Calculated properties

rhombohedral HgMnF2 (R-3m, rhombohedral) was studied in r2SCAN+U+rVV10, where its ΔE_hull equals 156 meV atom⁻¹, its density of states at the Fermi level equals 0.013 per eV per atom, its band-structure Sommerfeld coefficient γ_band equals 0.12 mJ/(mol K²), its density equals 6.35 g/cm^3 and its formation energy per atom including spin-orbit coupling equals -2.037 eV/atom.
Within r²SCAN, orthorhombic MnFeCo2P2 (Pmc21, orthorhombic) is found to have a ΔE_hull of 53 meV atom⁻¹, a cohesive energy (E_coh) of 4.50 eV/atom, a density of states at the Fermi level of 0.19 per eV per atom, a band-structure Sommerfeld coefficient γ_band of 2.64 mJ/(mol K²) and a density of 7.27 g/cm^3.
Within r²SCAN, tetragonal NiCu5In2 (P4/mmm, tetragonal) is found to have a ΔE_hull of 82 meV atom⁻¹, a cohesive energy (E_coh) of 3.61 eV/atom, a density of states at the Fermi level of 0.36 per eV per atom, a band-structure Sommerfeld coefficient γ_band of 6.72 mJ/(mol K²) and a density of 9.26 g/cm^3.
orthorhombic LaCe2Pd2Cu2Si4 (Immm, orthorhombic) was studied in r²SCAN, where its ΔE_hull equals 11 meV atom⁻¹, its cohesive energy (E_coh) equals 5.03 eV/atom, its density of states at the Fermi level equals 0.78 per eV per atom, its band-structure Sommerfeld coefficient γ_band equals 20.2 mJ/(mol K²) and its density equals 6.76 g/cm^3.
orthorhombic BaRh2Al5 (Immm, orthorhombic) was studied in r²SCAN, where its ΔE_hull equals 43 meV atom⁻¹, its cohesive energy (E_coh) equals 4.56 eV/atom, its density of states at the Fermi level equals 0.43 per eV per atom, its band-structure Sommerfeld coefficient γ_band equals 8.08 mJ/(mol K²) and its density equals 4.99 g/cm^3.
cubic Rb3Sn4Cl12 (Im-3, cubic) was studied in r2SCAN+rVV10, where its ΔE_hull equals 84 meV atom⁻¹, its cohesive energy (E_coh) equals 3.23 eV/atom, its density of states at the Fermi level equals 0.14 per eV per atom, its band-structure Sommerfeld coefficient γ_band equals 6.3 mJ/(mol K²), its density equals 3.09 g/cm^3 and its formation energy per atom including spin-orbit coupling equals -1.533 eV/atom.
tetragonal SrMnPdGe2 (I-4m2, tetragonal) was studied in r²SCAN, where its ΔE_hull equals 1 meV atom⁻¹, its cohesive energy (E_coh) equals 4.00 eV/atom, its density of states at the Fermi level equals 0.33 per eV per atom, its band-structure Sommerfeld coefficient γ_band equals 3.95 mJ/(mol K²) and its density equals 6.61 g/cm^3.
Within r2SCAN+U, orthorhombic Sr2CoO4 (Pmmn, orthorhombic) is found to have a ΔE_hull of 6 meV atom⁻¹, a density of states at the Fermi level of 0.05 per eV per atom, a band-structure Sommerfeld coefficient γ_band of 0.77 mJ/(mol K²) and a density of 5.39 g/cm^3.
Within r²SCAN, Sc3Cu2Ga (P-3m1) is found to have a ΔE_hull of 7 meV atom⁻¹, a cohesive energy (E_coh) of 4.20 eV/atom, a density of states at the Fermi level of 0.68 per eV per atom, a band-structure Sommerfeld coefficient γ_band of 9.54 mJ/(mol K²) and a density of 5.22 g/cm^3.
Within r²SCAN, tetragonal SrMgGaGe2 (I-4m2, tetragonal) is found to have a ΔE_hull of 52 meV atom⁻¹, a cohesive energy (E_coh) of 3.26 eV/atom, a density of states at the Fermi level of 0.33 per eV per atom, a band-structure Sommerfeld coefficient γ_band of 3.90 mJ/(mol K²) and a density of 4.85 g/cm^3.
monoclinic Tl3Pb2BiSe6 (C2/m, monoclinic) was studied in r2SCAN+rVV10, where its ΔE_hull equals 36 meV atom⁻¹, its cohesive energy (E_coh) equals 3.15 eV/atom, its density of states at the Fermi level equals 0.46 per eV per atom, its band-structure Sommerfeld coefficient γ_band equals 13.0 mJ/(mol K²), its density equals 8.36 g/cm^3 and its formation energy per atom including spin-orbit coupling equals -0.399 eV/atom.
Within r²SCAN, orthorhombic YAuSi (Pmmm, orthorhombic) is found to have a ΔE_hull of 27 meV atom⁻¹, a cohesive energy (E_coh) of 4.96 eV/atom, a density of states at the Fermi level of 0.37 per eV per atom, a band-structure Sommerfeld coefficient γ_band of 2.61 mJ/(mol K²), a density of 8.44 g/cm^3 and a formation energy per atom including spin-orbit coupling of -0.921 eV/atom.
Mg8In2Ga (Immm) was studied in r²SCAN, where its ΔE_hull equals 31 meV atom⁻¹, its cohesive energy (E_coh) equals 2.03 eV/atom, its density of states at the Fermi level equals 0.31 per eV per atom, its band-structure Sommerfeld coefficient γ_band equals 7.9 mJ/(mol K²) and its density equals 3.38 g/cm^3.
Within r²SCAN, cubic Ti7WN8 (Fm-3m, cubic) is found to have a ΔE_hull of 53 meV atom⁻¹, a cohesive energy (E_coh) of 6.65 eV/atom, a density of states at the Fermi level of 0.41 per eV per atom, a band-structure Sommerfeld coefficient γ_band of 15.5 mJ/(mol K²), a density of 6.86 g/cm^3 and a formation energy per atom including spin-orbit coupling of -1.703 eV/atom.
Within r²SCAN, hexagonal Ti2PdC (P63/mmc, hexagonal) is found to have a ΔE_hull of 46 meV atom⁻¹, a cohesive energy (E_coh) of 6.03 eV/atom, a density of states at the Fermi level of 0.84 per eV per atom, a band-structure Sommerfeld coefficient γ_band of 7.96 mJ/(mol K²) and a density of 6.80 g/cm^3.
Ca12Ag6Sn (Im-3) was studied in r²SCAN, where its ΔE_hull equals 55 meV atom⁻¹, its cohesive energy (E_coh) equals 2.68 eV/atom, its density of states at the Fermi level equals 0.74 per eV per atom, its band-structure Sommerfeld coefficient γ_band equals 33.1 mJ/(mol K²), its density equals 3.59 g/cm^3 and its formation energy per atom including spin-orbit coupling equals -0.283 eV/atom.
trigonal YSc3C2Te2 (P3m1, trigonal) was studied in r²SCAN, where its ΔE_hull equals 48 meV atom⁻¹, its cohesive energy (E_coh) equals 5.52 eV/atom, its density of states at the Fermi level equals 0.18 per eV per atom, its band-structure Sommerfeld coefficient γ_band equals 3.36 mJ/(mol K²), its density equals 5.41 g/cm^3 and its formation energy per atom including spin-orbit coupling equals -1.018 eV/atom.
Within r²SCAN, tetragonal ZrIr4Zn2Ga (P4/mmm, tetragonal) is found to have a ΔE_hull of 10 meV atom⁻¹, a cohesive energy (E_coh) of 5.59 eV/atom, a density of states at the Fermi level of 0.18 per eV per atom, a band-structure Sommerfeld coefficient γ_band of 3.36 mJ/(mol K²), a density of 15.08 g/cm^3 and a formation energy per atom including spin-orbit coupling of -0.566 eV/atom.
Within r²SCAN, tetragonal NbPd9Cu2 (P4/mmm, tetragonal) is found to have a ΔE_hull of 47 meV atom⁻¹, a cohesive energy (E_coh) of 4.46 eV/atom, a density of states at the Fermi level of 0.93 per eV per atom, a band-structure Sommerfeld coefficient γ_band of 26.3 mJ/(mol K²) and a density of 11.18 g/cm^3.
orthorhombic YNi5Zn7 (Imm2, orthorhombic) was studied in r²SCAN, where its ΔE_hull equals 24 meV atom⁻¹, its cohesive energy (E_coh) equals 3.20 eV/atom, its density of states at the Fermi level equals 0.45 per eV per atom, its band-structure Sommerfeld coefficient γ_band equals 13.7 mJ/(mol K²) and its density equals 7.99 g/cm^3.
Sc5Ru4Al (P4/mmm) was studied in r²SCAN, where its ΔE_hull equals 21 meV atom⁻¹, its cohesive energy (E_coh) equals 5.49 eV/atom, its density of states at the Fermi level equals 0.54 per eV per atom, its band-structure Sommerfeld coefficient γ_band equals 12.8 mJ/(mol K²) and its density equals 6.43 g/cm^3.
AcVGe3 (P63/mmc) was studied in r²SCAN, where its ΔE_hull equals 0.0 meV atom⁻¹, its cohesive energy (E_coh) equals 4.54 eV/atom, its density of states at the Fermi level equals 0.10 per eV per atom, its band-structure Sommerfeld coefficient γ_band equals 1.15 mJ/(mol K²), its density equals 7.88 g/cm^3 and its formation energy per atom including spin-orbit coupling equals -0.576 eV/atom.
Within r²SCAN, orthorhombic Ni5PdGa2 (Pbam, orthorhombic) is found to have a ΔE_hull of 47 meV atom⁻¹, a cohesive energy (E_coh) of 4.41 eV/atom, a density of states at the Fermi level of 0.55 per eV per atom, a band-structure Sommerfeld coefficient γ_band of 10.24 mJ/(mol K²) and a density of 9.54 g/cm^3.
Within r²SCAN, BaPd2In2 (P4/nmm) is found to have a ΔE_hull of 18 meV atom⁻¹, a cohesive energy (E_coh) of 3.69 eV/atom, a density of states at the Fermi level of 0.54 per eV per atom, a band-structure Sommerfeld coefficient γ_band of 6.30 mJ/(mol K²) and a density of 7.78 g/cm^3.
Within r²SCAN, orthorhombic CoIr (Pnma, orthorhombic) is found to have a ΔE_hull of 49 meV atom⁻¹, a cohesive energy (E_coh) of 5.88 eV/atom, a density of states at the Fermi level of 1.09 per eV per atom, a band-structure Sommerfeld coefficient γ_band of 5.14 mJ/(mol K²), a density of 16.51 g/cm^3 and a formation energy per atom including spin-orbit coupling of 0.039 eV/atom.
orthorhombic La2Ni4Cu5 (Fmmm, orthorhombic) was studied in r²SCAN, where its ΔE_hull equals 78 meV atom⁻¹, its cohesive energy (E_coh) equals 4.31 eV/atom, its density of states at the Fermi level equals 0.42 per eV per atom, its band-structure Sommerfeld coefficient γ_band equals 10.9 mJ/(mol K²) and its density equals 8.02 g/cm^3.
monoclinic Ta6Nb3Au (P21/m, monoclinic) was studied in r²SCAN, where its ΔE_hull equals 25 meV atom⁻¹, its cohesive energy (E_coh) equals 7.09 eV/atom, its density of states at the Fermi level equals 0.85 per eV per atom, its band-structure Sommerfeld coefficient γ_band equals 20.1 mJ/(mol K²), its density equals 14.5 g/cm^3 and its formation energy per atom including spin-orbit coupling equals -0.054 eV/atom.
tetragonal Ag6(BO4)(SO4) (I41/amd, tetragonal) was studied in r²SCAN, where its ΔE_hull equals 0.0 meV atom⁻¹, its cohesive energy (E_coh) equals 3.99 eV/atom, its density of states at the Fermi level equals 0.28 per eV per atom, its band-structure Sommerfeld coefficient γ_band equals 10.4 mJ/(mol K²) and its density equals 6.74 g/cm^3.
hexagonal ScAl2B6 (P6/mmm, hexagonal) was studied in r²SCAN, where its ΔE_hull equals 38 meV atom⁻¹, its cohesive energy (E_coh) equals 5.71 eV/atom, its density of states at the Fermi level equals 0.18 per eV per atom, its band-structure Sommerfeld coefficient γ_band equals 3.78 mJ/(mol K²) and its density equals 3.38 g/cm^3.
CrCo14Ni (P4/mmm) was studied in r²SCAN, where its ΔE_hull equals 67 meV atom⁻¹, its cohesive energy (E_coh) equals 4.58 eV/atom, its density of states at the Fermi level equals 0.69 per eV per atom, its band-structure Sommerfeld coefficient γ_band equals 26.1 mJ/(mol K²) and its density equals 8.89 g/cm^3.
Within r²SCAN, trigonal Mg2ScS3 (P-3m1, trigonal) is found to have a ΔE_hull of 62 meV atom⁻¹, a cohesive energy (E_coh) of 4.48 eV/atom, a density of states at the Fermi level of 0.26 per eV per atom, a band-structure Sommerfeld coefficient γ_band of 3.60 mJ/(mol K²) and a density of 2.97 g/cm^3.
monoclinic Ba8RhPd2Ag (P2/m, monoclinic) was studied in r²SCAN, where its ΔE_hull equals 16 meV atom⁻¹, its cohesive energy (E_coh) equals 3.06 eV/atom, its density of states at the Fermi level equals 0.33 per eV per atom, its band-structure Sommerfeld coefficient γ_band equals 9.5 mJ/(mol K²) and its density equals 4.64 g/cm^3.